Simulation summary

Task: estimate the DFT (PBE) result for the neutral Cl self-interstitial (Cl_i) in vacancy-ordered double perovskite Rb2TeCl6 (supercell of 36 atoms).
Answer: largest displacement of a host atom 2.156 Å